| crystal | space group | case | functional | remark | result |
|---|---|---|---|---|---|
| FrCs$_{2}$I$_{3}$Cl$_{6}$ | No. 12 | - | r2SCAN meta-GGA | - | unit-cell parameter a 17.03 Å; b-axis lattice constant 6.387 Å; unit-cell parameter c 8.466 Å; crystallographic density D$_{x}$ 4.080 g/cm3; mean nearest-neighbour (NN) spacing 2.838 Å; β (conventional cell) 106.9 degrees |
| Sr$_{3}$Cu$_{2}$Au$_{4}$ | No. 12 | - | r2SCAN meta-GGA | - | shortest Cu–Au bond length 2.54 Å; shortest Sr–Au bond length 3.25 Å |
| MgFe4P12O36 | P1 | - | r2SCAN+U | - | total magnetic moment per atom 0.15 μB per atom |
| ScTi$_{2}$In | No. 40 | - | r2SCAN meta-GGA | - | plasma frequency ω$_{p}$ 1.87 eV; rms electron group velocity at E$_{F}$ 2.46 ×10⁵ m/s; ρ$_{0}$ × λ 37.3 ×10⁻¹⁶ Ω m²; ħω_p,min 1.70 eV; Drude plasma energy (maximum over directions) 1.96 eV; product of resistivity and electron mean free path along the most favourable axis 34.1 ×10⁻¹⁶ Ω m² |
| Y2Cu2Ag | P4/mbm | - | r2SCAN meta-GGA | - | Re(ε) at 633 nm -8.5; imaginary part of the dielectric function at 633 nm 10 |
| Fe$_{2}$HfGe | No. 225 | - | r2SCAN meta-GGA | - | calculated band gap 0.54 eV |
| BaNb(BO$_{3}$)$_{2}$ | No. 148 | - | r2SCAN meta-GGA | - | per-atom electron population of the occupied O(2p) states 5.0; occupied O 2p band center relative to the valence band maximum -6.30 eV |
| NiCuSb$_{2}$ | No. 164 | under biaxial strain of +2% in the (11$\bar{2}$0) plane, other dimensions fixed | r2SCAN meta-GGA | - | calculated band gap 0.00 eV |
| YAu$_{4}$In | No. 65 | - | HSE03 | - | density of states within about 0.2 eV of the Fermi energy 0.308 states/eV per atom |
| Ba2V2Se2OF2 | I4/mmm | +0.75% uniaxial strain along [100] | HSE06 hybrid DFT | not the ground state | volume 19.5 A^3/atom |
| C$_{10}$H$_{16}$N$_{2}$O$_{7}$ | No. 1 | nitrogen-site vacancy ($\mathrm{V_{N}}$), crystallographic site 1a located at 0.05, 0.52, 0.8 | r2SCAN+rVV10 with HSE06 band edges | - | zero-phonon transition energy for hole capture by the q = -1 defect 2.74 eV; lattice relaxation energy for hole capture by the -1 charge state 0.72 eV; ⟨ħω⟩ (h⁺ capture, initial q = -1) 127 meV; classical activation barrier to radiationless hole capture at a centre of charge -1 1.41 eV; emission peak energy for radiative hole capture in charge state -1 2.02 eV; free-to-bound emission linewidth at 300 K (hole capture in charge state -1) 0.72 eV |
| Ga$_{12}$Si$_{11}$Se$_{77}$ glass | - | - | r2SCAN+D3 | a learned potential made the glass | per-atom formation energy -0.264 eV per atom |
| ordered BaSe$_{0.25}$S$_{0.75}$ | No. 65 | barium-site vacancy ($\mathrm{V_{Ba}}$), crystallographic position 4j, x/a = 0, y/b = 0.25, z/c = 0.5 | HSE06 hybrid DFT | further charges may be stable | (2+/2-) CTL above the VBM 0.93 eV; (2+/2-) CTL below the CBM 2.06 eV |
| (001)-oriented KHgSbS$_{3}$ surface | No. 15 | terminated by K over Sb, from the bulk band edges | r2SCAN+rVV10 | - | surface EA 2.55 eV |
| ordered Mg$_{0.25}$Zn$_{0.75}$Se | No. 215 | - | DFT (PBEsol) | - | elastic modulus C$_{44}$ 32.65 GPa; VRH Poisson's ratio 0.325; polycrystalline longitudinal sound velocity 4.376 km/s; polycrystalline transverse sound velocity 2.229 km/s; θ$_{D}$ from elastic constants 260.5 K |
| MgZn$_{2}$S$_{3}$ | No. 44 | fluorine on the sulfur site ($\mathrm{F_{S}}$), Wyckoff site 2b, x = 0, y = 0.5, z = 0.23, growth conditions minimizing the defect formation energy | r2SCAN with HSE06 band edges | - | formation energy in the +1 charge state with the Fermi level at the valence band maximum -0.89 eV; formation energy in the -1 charge state with the Fermi level at the valence band maximum 4.75 eV |
| ThCr2Si2-type SrCo2Si2 | I4/mmm | - | HLE17 | - | density of states within about 0.2 eV of the Fermi energy 0.499 states/eV per atom |
| MgCdZnO$_{3}$ | No. 156 | -1.5% equibiaxial strain in (0001) | DFT (PBEsol) | - | frequency of the lowest Γ-point optical mode (negative values denote imaginary frequencies) 46.73 cm^-1; orientation-averaged phonon thermal conductivity at 300 K 15.23 W/(m K); lattice thermal conductivity κ$_{⊥}$ (normal to c) at 300 K 18.98 W/(m K); c-axis component of the lattice thermal conductivity tensor at 300 K 7.743 W/(m K); isotropic average of the lattice thermal conductivity tensor at 300 K in the absence of isotopic disorder 16.13 W/(m K) |
| ScGe | No. 63 | +1.6% equibiaxial strain in (001) | r2SCAN meta-GGA | - | frequency of the lowest Γ-point optical mode (negative values denote imaginary frequencies) 110.2 cm^-1 |
| C$_{7}$H$_{2}$Br$_{2}$FN | No. 14 | - | r2SCAN+rVV10 | - | volume 14.3 A^3/atom |
| LiDyS$_{2}$ | No. 166 | - | r2SCAN meta-GGA | - | average longitudinal optical (LO) phonon energy 43 meV |
| Y2CoNi | Amm2 | - | r2SCAN meta-GGA | - | modulus of rigidity 27.5 GPa; elastic modulus 72.6 GPa; Poisson ratio (ν) 0.32; crystallographic density D$_{x}$ 5.93 g/cm3; bulk modulus under hydrostatic loading 66.0 GPa; universal elastic anisotropy (A$_{U}$) 0.57 |
| BaNpO$_{3}$ | No. 221 | - | SevenNet-l3i5 (machine-learned potential) | - | polycrystalline longitudinal sound velocity 4.781 km/s; polycrystalline transverse sound velocity 2.469 km/s; θ$_{D}$ from elastic constants 317.8 K |
| KNaCe2S4 | Imma | - | r2SCAN+rVV10 | - | electron m* (∥ a) 0.86 mₑ; effective electron mass in the b direction 0.88 mₑ; electron mass parallel to the c-axis 0.90 mₑ |
| TiO(SeO$_{3}$) | No. 15 | - | r2SCAN+D4 | - | ΔE$_{f}$ -2.08 eV per atom |
| CuZn$_{2}$GaTe$_{4}$ | No. 121 | - | r2SCAN+D3(BJ)-ATM | - | calculated direct gap E$_{g}$,dir 1.197 eV |
| MgTaNbO$_{6}$ | No. 18 | - | r2SCAN meta-GGA | - | highest lattice vibrational frequency 912 cm^-1; highest long-wavelength LO phonon frequency ω$_{LO}$ 911 cm^-1; mean vibrational frequency 392 cm^-1; Debye temperature from the mean lattice vibrational frequency 753 K; width of the largest phonon bandgap 0 cm^-1; E$_{ZPE}$ 73.0 meV/atom |
| Hf$_{2}$BiP | No. 194 | - | r2SCAN meta-GGA | - | reflectance at 450 nm 43 %; reflectance at 550 nm 45 %; reflectance at 633 nm 46 %; reflectance at 650 nm 47 % |
| Ba$_{3}$Zr$_{2}$PbO$_{9}$ | No. 164 | -0.75% equibiaxial strain in (0001) | TASK | - | calculated band gap 3.79 eV |
| BaTa$_{2}$O$_{6}$ | No. 51 | electrons as charge carriers | r2SCAN + spin-orbit coupling | - | Seebeck coefficient at 300 K and a carrier concentration of 1e+18 cm⁻³ -547 μV K⁻¹; Seebeck coefficient at 300 K and a carrier concentration of 1e+19 cm⁻³ -349 μV K⁻¹; Seebeck coefficient at 300 K and a carrier concentration of 1e+20 cm⁻³ -162 μV K⁻¹; Seebeck coefficient at 300 K and a carrier concentration of 1e+21 cm⁻³ -32 μV K⁻¹ |
| K$_{3}$YOs$_{2}$O$_{9}$ | No. 164 | - | r2SCAN meta-GGA | - | Y-4d N(E$_{F}$) per eV per Y atom 0.053; Os-5d N(E$_{F}$) per eV per Os atom 0.98; O-2p N(E$_{F}$) per eV per O atom 0.21 |
| MgNiO3 | Pnma | - | r2SCAN+U | - | bulk modulus B 204 GPa |